First-principles data

r²SCAN predicts that Sr3CaIr2O9 (P21/c, No. 14) (T = 300 K) has a median mean free path Λ of thermal energy carriers of 34 nm, a median speed of heat-carrying phonons of 2.9 km/s and a κ-weighted median phonon relaxation time of 11 ps.